Task: estimate the r²SCAN result for the calcium thorium boride CaThB8 (Cmmm, #65).
Answer: Vzz(Ca) 0.84 ×10²¹ V/m², asymmetry parameter of the electric field gradient at Ca 0.98, absolute value of the nuclear quadrupole coupling constant of calcium 0.825 MHz, frequency of the uppermost Ca NQR line 0.158 MHz, Vzz(Th) 19.3 ×10²¹ V/m² and asymmetry parameter of the electric field gradient at Th 0.34